* Sr2ZrTiO6 (P4/mmm): PBEsol volume of the conventional unit cell (10 atoms) 129.9 Å³, volume per atom 12.99 Å³